Computed values

| Crystal | Space group | Method | Result |
|---|---|---|---|
| Ag3PO4 | P-43n | r²SCAN, harmonic | lowest optical phonon at Γ (negative if imaginary) by r2SCAN -30 cm⁻¹; highest phonon at Γ without the LO shift by r2SCAN 980 cm⁻¹; lowest phonon among the waves that double the cell (negative if imaginary) by r2SCAN -15 cm⁻¹; most imaginary phonon (negative, or 0 if there is none) by r2SCAN -30 cm⁻¹; top of the phonon spectrum by r2SCAN 1007 cm⁻¹ |
| Y2Si | #63 | r²SCAN, harmonic | lowest optical phonon at Γ (negative if imaginary) by r2SCAN 77 cm⁻¹; highest phonon at Γ without the LO shift by r2SCAN 307 cm⁻¹; lowest phonon among the waves that double the cell (negative if imaginary) by r2SCAN 27 cm⁻¹; most imaginary phonon (negative, or 0 if there is none) by r2SCAN 0 cm⁻¹; top of the phonon spectrum by r2SCAN 321 cm⁻¹; mean phonon frequency by r2SCAN 160 cm⁻¹ |
| Sc3TaN4 | #194 | r²SCAN, harmonic | lowest optical phonon at Γ (negative if imaginary) by r2SCAN 65 cm⁻¹; highest phonon at Γ without the LO shift by r2SCAN 677 cm⁻¹; lowest phonon among the waves that double the cell (negative if imaginary) by r2SCAN 39 cm⁻¹; most imaginary phonon (negative, or 0 if there is none) by r2SCAN 0 cm⁻¹; top of the phonon spectrum by r2SCAN 677 cm⁻¹; mean phonon frequency by r2SCAN 397 cm⁻¹ |